monoclinic Mg₂MnTaO₆ in P2₁/m by r²SCAN+U -> electron effective mass along b 0.88 mₑ, electron eff. mass (19° off the (100) normal) 3.3 mₑ, electron effective mass in a direction tilted 19 degrees from the c axis 12 mₑ